Calculated properties

Formula, Space group, Functional, Maximum local spin magnetic moment μ_spin within a sphere [Bohr magnetons]
Mn₄PtTi₅, P4/mmm, r²SCAN, 2.22